Calculated properties

Within DFT (r2SCAN), Hf2Ti3Sn (space group Fmmm, orthorhombic) is found to have an E above hull of 62 meV atom⁻¹, an energy of cohesion of 5.17 eV per atom, a DOS at the Fermi level of 0.61 per eV per atom, a bare electronic specific heat coefficient γ of 8.64 mJ/(mol K²), a density ρ of 8.72 g/cm3 and a SOC-corrected formation energy of -0.168 eV per atom.
Sc2Rh4GeSi (space group Amm2, orthorhombic) was studied in DFT (r2SCAN), where its E above hull equals 71 meV atom⁻¹, its energy of cohesion equals 5.75 eV per atom, its DOS at the Fermi level equals 0.45 per eV per atom, its bare electronic specific heat coefficient γ equals 8.48 mJ/(mol K²) and its density ρ equals 8.23 g/cm3.